DFT results

HSE06 + SOC run on tetragonal AsBaFZn (#129), free holes finished: maximum power factor per unit relaxation time (PF/τ) at 300 K = 8.8 ×10¹⁰ W/(m K² s), maximum power factor per unit relaxation time (PF/τ) at 600 K = 26 ×10¹⁰ W/(m K² s), maximum power factor per unit relaxation time (PF/τ) at 900 K = 44 ×10¹⁰ W/(m K² s)
HSE06 + SOC run on triclinic Ba3O11Te4 (#2), negative charge carriers (e⁻) finished: maximum power factor per unit relaxation time (PF/τ) at 300 K = 5.2 ×10¹⁰ W/(m K² s), maximum power factor per unit relaxation time (PF/τ) at 600 K = 5.1 ×10¹⁰ W/(m K² s), maximum power factor per unit relaxation time (PF/τ) at 900 K = 4.8 ×10¹⁰ W/(m K² s)
r²SCAN + SOC run on Al5O3N3 (Pmm2), holes finished: maximum power factor per unit relaxation time (PF/τ) at 300 K = 18 ×10¹⁰ W/(m K² s), maximum power factor per unit relaxation time (PF/τ) at 600 K = 24 ×10¹⁰ W/(m K² s), maximum power factor per unit relaxation time (PF/τ) at 900 K = 27 ×10¹⁰ W/(m K² s)
HSE06 + SOC run on tetragonal Ba2BiCa2OSb (#107), negative charge carriers (e⁻) finished: maximum power factor per unit relaxation time (PF/τ) at 300 K = 2.5 ×10¹⁰ W/(m K² s), maximum power factor per unit relaxation time (PF/τ) at 600 K = 6.7 ×10¹⁰ W/(m K² s), maximum power factor per unit relaxation time (PF/τ) at 900 K = 12 ×10¹⁰ W/(m K² s)
r²SCAN + SOC run on monoclinic Cu2SSe3SnZn (#8), free holes (remark: The undoped crystal's own electrons and holes change the coefficient by 10 μV/K or more up to 10¹⁹ per cm³ at 300 K, up to 10²⁰ at 600 K and up to 10²⁰ at 900 K, and the second set's often at heavier doping and lower temperature too. Those values, of which some even have their sign reversed, hang on the gap, and on giving electrons and holes the same relaxation time. r2SCAN usually makes a gap too narrow. HSE06 gives these bands a gap of 0.68 eV) finished: maximum power factor divided by relaxation time at 300 K with a Seebeck coefficient magnitude of at least 100 μV/K = 13 ×10¹⁰ W/(m K² s)
r²SCAN + SOC run on tetragonal O8SrTe3 (#84), free holes finished: maximum power factor per unit relaxation time (PF/τ) at 300 K = 18 ×10¹⁰ W/(m K² s), maximum power factor per unit relaxation time (PF/τ) at 600 K = 31 ×10¹⁰ W/(m K² s), maximum power factor per unit relaxation time (PF/τ) at 900 K = 39 ×10¹⁰ W/(m K² s)
HSE06 + SOC run on delafossite AlCuO2 (#166), negative charge carriers (e⁻) finished: maximum power factor per unit relaxation time (PF/τ) at 300 K = 13 ×10¹⁰ W/(m K² s), maximum power factor per unit relaxation time (PF/τ) at 600 K = 40 ×10¹⁰ W/(m K² s), maximum power factor per unit relaxation time (PF/τ) at 900 K = 72 ×10¹⁰ W/(m K² s)
HSE06 + SOC run on orthorhombic GeNiTi (#62), free holes finished: maximum power factor per unit relaxation time (PF/τ) at 300 K = 7.7 ×10¹⁰ W/(m K² s), maximum power factor per unit relaxation time (PF/τ) at 600 K = 11 ×10¹⁰ W/(m K² s), maximum power factor per unit relaxation time (PF/τ) at 900 K = 8.0 ×10¹⁰ W/(m K² s)
r²SCAN + SOC run on monoclinic Bi2O3 (#14), negative charge carriers (e⁻) finished: maximum power factor per unit relaxation time (PF/τ) at 300 K = 8.2 ×10¹⁰ W/(m K² s), maximum power factor per unit relaxation time (PF/τ) at 600 K = 13 ×10¹⁰ W/(m K² s), maximum power factor per unit relaxation time (PF/τ) at 900 K = 16 ×10¹⁰ W/(m K² s)
r²SCAN + SOC run on Na2Mg(SeO4)2·2H2O (P-1), holes (remark: The holes are so heavy that they may hop rather than move in bands, which the calculation assumes) finished: maximum power factor per unit relaxation time (PF/τ) at 300 K = 8.7 ×10¹⁰ W/(m K² s), maximum power factor per unit relaxation time (PF/τ) at 600 K = 11 ×10¹⁰ W/(m K² s), maximum power factor per unit relaxation time (PF/τ) at 900 K = 10 ×10¹⁰ W/(m K² s)
r²SCAN + SOC run on triclinic NbO7Y3 (#2), negative charge carriers (e⁻) finished: maximum power factor per unit relaxation time (PF/τ) at 300 K = 9.9 ×10¹⁰ W/(m K² s), maximum power factor per unit relaxation time (PF/τ) at 600 K = 21 ×10¹⁰ W/(m K² s), maximum power factor per unit relaxation time (PF/τ) at 900 K = 30 ×10¹⁰ W/(m K² s)
r²SCAN + SOC run on monoclinic AgSe3Te (#12), free holes (remark: The undoped crystal's own electrons and holes change the coefficient by 10 μV/K or more up to 10²⁰ per cm³ at 300 K, up to 10²⁰ at 600 K and up to 10²¹ at 900 K, and the second set's often at heavier doping and lower temperature too. Those values, of which some even have their sign reversed, hang on the overlap, and on giving electrons and holes the same relaxation time. r2SCAN can close a real gap. HSE06 gives these bands a gap of 0.16 eV) finished: maximum power factor per unit relaxation time (PF/τ) at 300 K = 5.4 ×10¹⁰ W/(m K² s), maximum power factor per unit relaxation time (PF/τ) at 600 K = 6.9 ×10¹⁰ W/(m K² s), maximum power factor per unit relaxation time (PF/τ) at 900 K = 5.7 ×10¹⁰ W/(m K² s)